DFT results

* Sr2Ta2O7 (Cmcm), O vacancy, site 8f at 0 0.21 0.01, in the growth that favours it most: r2SCAN with HSE06 band edges (remark: further charges may be stable; The perfect crystal gains by a distortion that a defect or a carrier set off in another calculation, so it is probably unstable at 0 K, and these numbers are for the undistorted form) defect formation energy with E_F halfway between the VBM and CBM -2.11 eV
* Mg3ZnO4 (P4/mmm), Li on Mg's site, site 2h at 0.5 0.5 0.25, in the growth that favours it most: r2SCAN with HSE06 band edges (remark: further charges may be stable) defect formation energy with E_F halfway between the VBM and CBM -0.58 eV
* KIO4 (I41/a), F on O's site, in equilibrium with the phases into which the crystal would decompose: r2SCAN with HSE06 band edges defect formation energy with E_F halfway between the VBM and CBM 0.69 eV
* hexagonal gallium monotelluride, N substituting for Te, in the growth limit that most favours this defect: r2SCAN+rVV10 with HSE06 band edges defect formation energy with E_F halfway between the VBM and CBM 1.88 eV
* AlSiO3 (P-31m), F on O's site, in the growth that favours it most: r2SCAN with HSE06 band edges defect formation energy with E_F halfway between the VBM and CBM 1.90 eV
* ordered CdTe0.25Se0.25S0.5 (I-42m), Te vacancy defect, in the growth limit that most favours this defect: r2SCAN+rVV10 with HSE06 band edges (remark: further charges may be stable) defect formation energy with E_F halfway between the VBM and CBM 1.34 eV
* CdZnS2 (Pna21), S vacancy, site 4a at 0.1 0.14 0.61, in the growth that favours it most: r2SCAN with HSE06 band edges (remark: further charges may be stable) defect formation energy with E_F halfway between the VBM and CBM 1.56 eV
* SnZnSbAs (Cc), Sn vacancy defect, in the growth limit that most favours this defect: r2SCAN+rVV10 with HSE06 band edges defect formation energy with E_F halfway between the VBM and CBM 1.42 eV
* wurtzite-stannite copper cadmium tin sulphide, antisite Cu on the Sn sublattice, in the growth limit that most favours this defect: r2SCAN with HSE06 band edges defect formation energy with E_F halfway between the VBM and CBM 1.38 eV
* SiSeS (P2_1/c), N substituting for Se, in the growth limit that most favours this defect: r2SCAN+rVV10 with HSE06 band edges (remark: further charges may be stable) defect formation energy with E_F halfway between the VBM and CBM 1.64 eV
* GaAs (gallium monoarsenide), B substituting for As, in the growth limit that most favours this defect: r2SCAN with HSE06 band edges (remark: further charges may be stable) defect formation energy with E_F halfway between the VBM and CBM 1.50 eV
* Zn4KP3 (R-3m), O substituting for P, Wyckoff position 6c at (0, 0, 0.27), growth conditions giving the defect its lowest formation energy: r2SCAN with HSE06 band edges defect formation energy with E_F halfway between the VBM and CBM 1.75 eV
* AgInW2O8 (silver indium tungsten oxide) (P2/c), Ag vacancy defect, in the growth limit that most favours this defect: r2SCAN with HSE06 band edges (remark: further charges may be stable) defect formation energy with E_F halfway between the VBM and CBM 0.52 eV
* ZrS2 (zirconium disulphide) (P6_3mc), interstitial Zr, in the growth limit that most favours this defect: r2SCAN+rVV10 with HSE06 band edges (remark: further charges may be stable) defect formation energy with E_F halfway between the VBM and CBM -2.67 eV
* NbAg3Se2S2 (Cmm2), N substituting for Se, in the growth limit that most favours this defect: r2SCAN+rVV10 with HSE06 band edges (remark: further charges may be stable) defect formation energy with E_F halfway between the VBM and CBM 3.09 eV
* CaMgSi (Pnma), Co on Mg's site, in the growth that favours it most: r2SCAN with HSE06 band edges defect formation energy with E_F halfway between the VBM and CBM 1.24 eV
* BeZn3Se4 (P-43m), antisite Se on the Zn sublattice, in the growth limit that most favours this defect: r2SCAN with HSE06 band edges (remark: further charges may be stable) defect formation energy with E_F halfway between the VBM and CBM 1.88 eV
* ZnSb2O4 (P42/mbc), F on O's site, site 8h at 0.14 0.4 0, in the growth that favours it most: r2SCAN with HSE06 band edges defect formation energy with E_F halfway between the VBM and CBM -0.16 eV
* PdSe2 (palladium diselenide) (P2_1/c), Cl substituting for Se, in the growth limit that most favours this defect: r2SCAN+rVV10 with HSE06 band edges (remark: further charges may be stable) defect formation energy with E_F halfway between the VBM and CBM 1.18 eV
* SnO (tin(II) oxide) (Pmn2_1), N substituting for O, in the growth limit that most favours this defect: r2SCAN+rVV10 with HSE06 band edges defect formation energy with E_F halfway between the VBM and CBM 1.67 eV
* ZnSe2O5 (zinc diselenite) (Pbcn), F substituting for O, 4c site (0, 0.43, 0.25), in equilibrium with the host's decomposition products: r2SCAN with HSE06 band edges defect formation energy with E_F halfway between the VBM and CBM 1.27 eV
* RbSmMo2O8 (Pbcn), interstitial H, in the growth that favours it most: r2SCAN with HSE06 band edges defect formation energy with E_F halfway between the VBM and CBM 0.42 eV
* RbSbS2 (P-1), Rb vacancy defect, 2i, frac. coords. 0.21 0.89 0.08, growth conditions minimizing the defect's E_form: r2SCAN+rVV10 with HSE06 band edges defect formation energy with E_F halfway between the VBM and CBM 0.31 eV
* SnPtSe (Pca2_1), O substituting for Se, in the growth limit that most favours this defect: r2SCAN with HSE06 band edges defect formation energy with E_F halfway between the VBM and CBM 2.03 eV
* Al2SrSb2O7 (R32), Te substituting for Sb, in the growth limit that most favours this defect: r2SCAN with HSE06 band edges defect formation energy with E_F halfway between the VBM and CBM 1.64 eV
* KAu(IO3)4 (C2), interstitial H, in equilibrium with the phases into which the crystal would decompose: r2SCAN with HSE06 band edges (remark: further charges may be stable) defect formation energy with E_F halfway between the VBM and CBM 0.44 eV
* Sr2CaP2 (Ibam), Ca on Sr's site, in the growth that favours it most: r2SCAN+rVV10 with HSE06 band edges defect formation energy with E_F halfway between the VBM and CBM 0.36 eV
* ordered CdGeAs1.5P0.5 (C2), P vacancy defect, in the growth limit that most favours this defect: r2SCAN+rVV10 with HSE06 band edges defect formation energy with E_F halfway between the VBM and CBM 1.61 eV
* akimotoite (MgSiO3) (R-3), Si on Mg's site, in the growth that favours it most: r2SCAN with HSE06 band edges defect formation energy with E_F halfway between the VBM and CBM 2.03 eV
* InGeTe3 (R-3), I substituting for Te, in the growth limit that most favours this defect: r2SCAN+rVV10 with HSE06 band edges defect formation energy with E_F halfway between the VBM and CBM 0.75 eV
* monoclinic zirconium(IV) oxide, O vacancy defect, site 4e, (x, y, z) = (0.43, 0.17, 0.66), μ limit with the lowest defect E_form: r2SCAN with HSE06 band edges (remark: further charges may be stable) defect formation energy with E_F halfway between the VBM and CBM -1.30 eV
* RuAsSe (P21), Se vacancy, site 2a at 0.35 0.88 0.88, in the growth that favours it most: r2SCAN with HSE06 band edges (remark: further charges may be stable) defect formation energy with E_F halfway between the VBM and CBM 2.43 eV